When AuNiBa₆ (P3̄1c, #163) is calculated with r2SCAN, the volume of the conventional unit cell is 816.2 Å³ and the number of formula units Z is 2.
When InNa₂Cs₃I₆ (C2/m, #12) is calculated with r²SCAN+rVV10, the cell volume (Z = 2) is 1079 Å³.
When TeSe₃O (P1, #1) is calculated with r²SCAN50, the unit cell volume (10 atoms) is 282.4 Å³.
We ran r2SCAN on SrLaAg4 (Immm) and found that its unit-cell volume (12 atoms) is 308.4 Å³ and its volume per atom is 25.70 Å³.
When hexagonal close-packed nickel is calculated with MACE-MPA-0 (machine-learned potential), the cell volume V is 21.79 Å³, the number of atoms in the cell is 2 and the volume per atom is 10.90 Å³.
When Sc₃TeS₂ (P3̄m1, #164) is calculated with rev-vdW-DF2, the conventional cell volume is 266.7 Å³ and the number of atoms in the cell is 12.
We ran r2SCAN on Zr₁₂YC₈O₈ (R3̄m, #166) and found that its cell volume V (hexagonal axes, Z = 3) is 1221 Å³ and its volume per atom is 14.03 Å³.
We ran optB86b-vdW on rock salt titanium(IV) carbide and found that its unit-cell volume (Z = 4) is 80.53 Å³.
When Sn₂Mo (P6₂22, #180) is calculated with PBE, the unit cell volume is 179.1 Å³ and the number of atoms in the cell is 9.
When Pt₄LaCa (F4̄3m, #216) is calculated with r2SCAN, the cell volume is 463.9 Å³ and the number of formula units Z is 4.
When Nb (columbium) (Fd3̄m, #227) is calculated with HISS, the unit cell volume (24 atoms) is 443.1 Å³.
When Cd2SeTe (P3m1) is calculated with Stillinger-Weber (force field), the cell volume V is 122.9 Å³ and the number of atoms in the cell is 4.
We ran r2SCAN on CsNaCa2Re2O10 (P21/m) and found that its volume of the unit cell is 508.5 Å³ and its number of formula units Z is 2.
We ran r²SCAN+rVV10 on TlKBr₄ (I4mm, #107) and found that its cell volume (Z = 2) is 418.9 Å³.
We ran r2SCAN on Ni3Ge2 (R-3m) and found that its cell volume (hexagonal axes) is 388.5 Å³, its number of formula units Z is 6 and its volume per atom is 12.95 Å³.
We ran LDA on Fe₂PuSi₂ (I4/mmm, #139) (remark: not the ground state) and found that its unit cell volume (10 atoms) is 139.9 Å³.